Simulation summary

compound	symmetry	method	result
Sn3Si3C4Ge2	P3m1	rev-vdW-DF2	unit cell volume (12 atoms) 204.7 Å³; volume per atom 17.06 Å³
MgHgBeTe3	Imm2	DFT (PBEsol)	volume of the conventional unit cell (12 atoms) 355.2 Å³